{"formula": "Cs2WBr6 (cesium hexabromotungstate(IV))", "sg": "Fm-3m, #225", "case": "(110) surface, 11.2 Å film", "xc": "r2SCAN+rVV10", "remark": "doubtful: it includes the strain energy of another functional's geometry", "specific surface energy [J/m2]": 0.2}
{"formula": "C14H8O2", "sg": "P2_1/c, #14", "xc": "r2SCAN", "theoretical energy gap [eV]": 2.9}
{"formula": "potassium neodymium indium telluride K3Nd4InTe8", "sg": "R-3m, #166", "xc": "r2SCAN+rVV10", "shear modulus G [GPa]": 19, "Young's modulus [GPa]": 48}
{"formula": "VRu2Be", "sg": "P4/mmm", "xc": "r2SCAN", "product of resistivity and electron mean free path along the least favourable axis [×10⁻¹⁶ Ω m²]": 14.0}
{"formula": "Hf2TiS5Se", "sg": "Cm, #8", "case": "+4.5% uniaxial strain along [100]", "xc": "PET-OMAD-S+D3(BJ) (machine-learned potential)", "lowest zone-centre optic mode frequency (negative when imaginary) [1/cm]": 57.16}
{"formula": "Sr3Al2Si2", "sg": "Immm", "xc": "r2SCAN", "Δa/a_0 in percent at a ΔV/V_0 of 1%": 0.26, "percent change in lattice parameter b per 1% change in volume": 0.42, "percentage lattice strain Δc/c at 1% volume dilatation": 0.32}
{"formula": "potassium lead nickel fluoride KPbNiF6", "sg": "P312, #149", "xc": "r2SCAN+U", "energy offset ΔE to the next same-spin valence band [eV]": 1.24}
{"formula": "Ba4Cd3Tl", "sg": "I4/mmm", "xc": "r2SCAN", "principal component of the electric field gradient at the barium site [×10²¹ V/m²]": -1.26, "EFG asymmetry (Ba)": 0.81, "magnitude of e²qQ/h at the Ba site [MHz]": 7.20, "frequency of the uppermost Ba NQR line [MHz]": 3.97, "principal component of the electric field gradient at the thallium site [×10²¹ V/m²]": -0.70, "EFG asymmetry (Tl)": 0.00}